First-principles data

| crystal | symmetry | system | method | Sommerfeld coefficient [mJ/(mol K²)] |
|---|---|---|---|---|
| TiIrCuAl5 | P3m1, #156 | +1% isotropic strain within the (0001) plane | PBEsol+DMFT | 8.392 |